Simulation summary

compound & space group & functional & remark & ħω_p of the lowest plasmon (most conductive polarisation or polarisation average) [eV] \\
\hline
Hf$_{2}$CuAl$_{3}$ & R$\bar{3}$m & r2SCAN, for the best-conducting or the mean polarisation & above a zero of ε1 at 1.13 eV that is too damped to count & 17.48 \\